Calculated properties

When P$_2$S$_8$SrU (P4$_2$/mbc) (at 300 K) is calculated with r²SCAN+rVV10, the median mean free path of heat-carrying phonons is 64 nm, the median group velocity of heat-carrying phonons is 2.0 km s⁻¹ and the κ-weighted median phonon relaxation time is 31 ps. We ran r2SCAN on CoGaSe$_8$V$_3$ (R3m) (at 600 K) and found that its median mean free path of heat-carrying phonons is 40 nm, its median group velocity of heat-carrying phonons is 2.6 km s⁻¹ and its κ-weighted median phonon relaxation time is 14 ps. When GeS$_6$Si$_2$ (C2/c) (at 300 K) is calculated with r2SCAN, the median mean free path of heat-carrying phonons is 37 nm, the median group velocity of heat-carrying phonons is 2.5 km s⁻¹ and the κ-weighted median phonon relaxation time is 14 ps. We ran r2SCAN on Ba2RhNbO6 (Fm-3m) (at 300 K) and found that its median mean free path of heat-carrying phonons is 56 nm, its median group velocity of heat-carrying phonons is 3.1 km s⁻¹ and its κ-weighted median phonon relaxation time is 11 ps.